formula, symmetry, functional, magnetic moment [μB per formula unit]
Li2Ca3Sc4O8, P-3m1, DFT (r2SCAN), 0.00